Calculated properties

Co₂CrS₄ [P-42m, no. 111] by vdW-DF-C09 (remark: doubtful) -> unit cell volume (7 atoms) 122.1 Å³
CsNbB₂O₆ [Pmn2₁, no. 31] by SCAN -> unit cell volume 292.8 Å³, number of formula units Z 2